Computed values

* Cr2MnAs2 (P42/nmc): r²SCAN+rVV10 volume of the unit cell 166.3 Å³, number of atoms in the cell 10, volume per atom 16.63 Å³
* trigonal As₂Mg₅Te₂ (P-3m1): r²SCAN+rVV10 volume of the unit cell (Z = 1) 209.2 Å³, volume per atom 23.25 Å³
* orthorhombic BrHITl (Ima2): MACE-MPA-0 (machine-learned potential) volume of the unit cell 540.3 Å³, number of atoms in the cell 16, volume per atom 33.77 Å³
* monoclinic Al₂As₃BiGa₂ (Pm): PET-OMat-S (machine-learned potential) volume of the unit cell (8 atoms) 208.4 Å³
* trigonal KRbSSe (P3m1): SOGGA11 volume of the unit cell 178.8 Å³, number of formula units Z 1
* rhombohedral CoH₆Nd (R-3m): r²SCAN+rVV10 volume of the unit cell (hexagonal axes) 189.4 Å³, number of formula units Z 3
* trigonal N₂TaTi (P31m): BEEF-vdW volume of the unit cell (12 atoms) 133.7 Å³, volume per atom 11.14 Å³
* bcc Nb: vdW-DF2 volume of the unit cell (2 atoms) 38.41 Å³, volume per atom 19.20 Å³